Task: estimate the LDA result for hexagonal ordered HfZrCSe₀.₅S₀.₅ in P-6m2 (P-6m2 ordering, 37% unlike pairs) (remark: doubtful: it includes the strain energy of another functional's geometry).
Answer: energy relative to the P-6m2 order with 32% unlike pairs 1.444 meV/atom